| crystal | symmetry | case | method | remark | result |
|---|---|---|---|---|---|
| Ir₃Fe₁₃ | P4/mmm | (2 1 0) slab | r2SCAN | - | surface energy σ 2.66 J/m^2 |
| Fm-3m CoSi2(111) on P21/c MoO2(10-1) | - | - | r²SCAN+rVV10 | - | interfacial work of separation 1.81 J/m^2; minimum interfacial distance 1.66 Å; contact potential difference (CPD) 0.42 eV |
| C₁₁H₁₂N₂O | P2₁ | - | r²SCAN+rVV10 | - | hull distance 197 meV/atom; E_coh per atom 4.91 eV atom⁻¹; density 1.38 g/cm^3 |
| InGeTe3 | R-3 | - | r²SCAN and r²SCAN+rVV10 | - | highest infrared-active longitudinal optical mode frequency 240 cm^-1 |
| Sc4Ru3Ir | I4/mmm | - | r2SCAN | - | perceptual lightness L* 70; CIELAB a* -4; color parameter b* 1; metric chroma C*ab 4 |
| ReTiPb₂O₆ | C2/m | - | r2SCAN | - | μ_0M_s 0.00 T; energy of the lowest non-ferromagnetic order relative to the ferromagnetic state -158 meV per magnetic atom |
| C15 Ir₂Ca | - | - | r2SCAN | - | ħω_p 3.77 eV; √⟨v_F²⟩ 4.10 ×10⁵ m/s; ρ0 × λ 16.0 ×10⁻¹⁶ Ω m²; spin polarization P of the electric current 33 % |
| V₂ScO₆ | Cm | - | r²SCANh | - | calculated smallest direct gap 1.72 eV; density 4.02 g/cm^3; ΔE vs. competing phases 55 meV/atom |
| InPtMg | F4̄3m | - | PBEsol | - | heat of formation -0.57 eV atom⁻¹ |
| PtFeBa₂O₆ | Fm3̄m | +1.6% (110) biaxial strain | MS2 | - | D(E) averaged from about 0.2 eV below to about 0.2 eV above EF 0.381 states/eV per atom; spin polarisation of the electronic states near the Fermi level -72.83 %; maximum local spin moment 3.940 Bohr magnetons |
| w-BN | P63mc | - | r2SCAN | - | u_rms,∥c(B, 298 K) 0.048 Å; rms displacement of B perpendicular to c at 298 K 0.048 Å; u_rms,∥c(N, 298 K) 0.043 Å; rms displacement of N perpendicular to c at 298 K 0.044 Å |
| Ga₃Ag₄Mg | C2/m | - | r2SCAN | - | ħω_p 7.03 eV; √⟨v_F²⟩ 10.5 ×10⁵ m/s; ρ0 × λ 11.0 ×10⁻¹⁶ Ω m²; minimum unscreened plasma frequency 6.39 eV; highest plasma frequency ωp in any direction 7.50 eV; ρ0λ along the best axis 9.44 ×10⁻¹⁶ Ω m² |
| Ra₂B₅O₉I | Pnn2 | beryllium-for-boron substitution (Be(B)), Wyckoff 4c, x = 0.18, y = 0.3, z = 0.5 | r²SCAN with HSE06 band edges | further charges may be stable | E_ZPL (electron capture, initial charge 0) 3.61 eV; Franck–Condon relaxation energy on electron trapping by the 0 charge state 1.36 eV; average vibrational quantum for electron capture by a centre of charge 0 96 meV; classical activation energy for non-radiative electron capture by a centre of charge 0 0.93 eV; photoluminescence peak energy for radiative recombination of a conduction-band electron with the defect in charge state 0 2.25 eV; photoluminescence linewidth at 300 K for recombination of a conduction-band electron with the defect in charge state 0 0.87 eV |
| La3Mg7Cu4 | C2/m | - | r2SCAN | - | Fermi-level DOS projected onto La 5d orbitals (per eV per La atom) 1.60; Fermi-level DOS projected onto La 4f orbitals (per eV per La atom) 0.13; Fermi-level DOS projected onto Cu 3d orbitals (per eV per Cu atom) 0.075 |
| CuSO₄ | - | atomically thin sheet | r²SCAN+D3(BJ)-ATM | - | electron affinity χ 6.52 eV |
| GdSH | P-6m2 | - | MACE-MPA-0 (machine-learned potential) | - | compression modulus 85 GPa |